First-principles data

Mg<sub>2</sub>TiO<sub>4</sub> [C2/m, #12] by r²SCAN -> total magnetization 0.00 μB per formula unit
Ti3Zn3O [Fd-3m] by GGA-PBEsol -> total magnetization 0.00 μB per formula unit
Hf<sub>2</sub>ReMn<sub>3</sub> [R-3m, #166] by r2SCAN+SOC (remark: doubtful; another spin order may be lower) -> total magnetization 4.39 μB per formula unit
Li<sub>4</sub>Ba<sub>3</sub>Cu<sub>2</sub>Ge<sub>2</sub>SiS<sub>12</sub> [C2, #5] by r²SCAN -> total magnetization 0.00 μB per formula unit
RbKPdC<sub>2</sub> [P3m1, #156] by r²SCAN -> total magnetization 0.00 μB per formula unit
Hf<sub>3</sub>Ta<sub>2</sub>CrN<sub>6</sub> [P3m1, #156] by HSE (remark: another spin order may be lower) -> total magnetization 2.27 μB per formula unit
Pd<sub>4</sub>CoIr<sub>7</sub> [C2, #5] by GGA-PBEsol (remark: another spin order may be lower) -> total magnetization 2.63 μB per formula unit
Zn<sub>2</sub>Ga<sub>2</sub>O<sub>5</sub> [R3m, #160] by r²SCAN -> total magnetization 0.00 μB per formula unit
Tl<sub>3</sub>Ce<sub>2</sub>NpS<sub>6</sub> [C2/m, #12] by r2SCAN+rVV10 -> total magnetization 6.0 μB per formula unit
Sc<sub>2</sub>Mn<sub>2</sub>N<sub>3</sub>Cl<sub>3</sub> [P-6m2, #187] by GGA-PBE (remark: another spin order may be lower) -> total magnetization 6.88 μB per formula unit
RbGeH<sub>3</sub> [R3m, #160] by r2SCAN+rVV10 -> total magnetization 0.00 μB per formula unit
Cr<sub>2</sub>NiPt<sub>5</sub> [I4/mmm, #139] by v2-sregTM (remark: another spin order may be lower) -> total magnetization 6.57 μB per formula unit
CsK<sub>2</sub>Si<sub>2</sub>NH<sub>4</sub>F<sub>20</sub> [P1, #1] by r²SCAN -> total magnetization 0.00 μB per formula unit
Zr2TiVTe8 [C2/m] by rev-vdW-DF2 (remark: another spin order may be lower) -> total magnetization 1.34 μB per formula unit
MnAu<sub>6</sub>Ag<sub>2</sub> [C2/m, #12] by HSE -> total magnetization 4.60 μB per formula unit
DyTiO3Cl [C2/m] by r2SCAN+rVV10 (remark: 4f moments left out) -> total magnetization 0.00 μB per formula unit
CaMn2O4 [Pbcm] by HSE -> total magnetization 0.00 μB per formula unit
KCuMnS<sub>2</sub> [Cmmm, #65] by GGA-PBE -> total magnetization 0.00 μB per formula unit
TaFeNiRu [Pmmm, #47] by r²SCAN -> total magnetization 2.6 μB per formula unit
W<sub>2</sub>Mn<sub>4</sub>BeB<sub>2</sub> [I4/mcm, #140] by r²SCAN -> total magnetization 0.00 μB per formula unit
DyGeTe<sub>3</sub> [P-31m, #162] by HSE06+D3(BJ) (remark: another spin order may be lower) -> total magnetization 4.97 μB per formula unit
Ca<sub>2</sub>TiS<sub>4</sub> [Pbam, #55] by r2SCAN+rVV10 -> total magnetization 0.00 μB per formula unit
LaVON<sub>2</sub> [Cmcm, #63] by GGA-PBE -> total magnetization 0.00 μB per formula unit
NaLiFe<sub>2</sub>F<sub>6</sub> [Amm2, #38] by DFT-LDA (remark: another spin order may be lower) -> total magnetization 8.0 μB per formula unit